monoclinic Ni₇Ta (C2/m, monoclinic); EAM (force field); volume of the conventional unit cell: 182.5 Å³; number of formula units Z: 2